Calculated properties

Q: What does r2SCAN give for Ti2WPt (P4/mmm)?
A: The mean Bader charge (Ti) is 1.34 e, the mean Bader charge (W) is -1.11 e and the mean Bader charge (Pt) is -1.58 e.

Task: estimate the r2SCAN+rVV10 with HSE06 band edges result for Al vacancy in Al2TeSe2 (I41md).
Answer: zero phonon line (electron capture at charge -2) 1.75 eV, relaxation energy (electron capture at charge -2) 1.59 eV, mean phonon energy (electron capture at charge -2) 18 meV, lower bound on the Huang Rhys factor (electron capture at charge -2) 90.4 and classical barrier to nonradiative capture (electron capture at charge -2) 0.00 eV

Q: What does GW (G₀W₀@HSE06) give for MgHgZn2Se4 (I-42m)?
A: The computed band gap is 2.44 eV.

Q: What does LDA give for CdZn2S3 (P31m)?
A: The computed band gap is 1.40 eV.